Ba2GeSe2S2 (Ama2, orthorhombic) by PBEsol, with HSE06's band energies → momentum relaxation time τ_m for holes 9 fs, μ_p along the axis of maximum hole mobility, from full matrix elements 22 cm2/V·s, magnitude of the thermoelectric power α for hole doping of 10¹⁸ cm⁻³ within that model 480 μV K⁻¹, valence-band DOS mass m*_DOS based on HSE06 band energies 0.94 m_0, product of the electron mobility and the 3/2 power of the relative DOS effective mass 12 cm2/V·s, μ(m*_DOS/m_0)^(3/2) for holes 14 cm2/V·s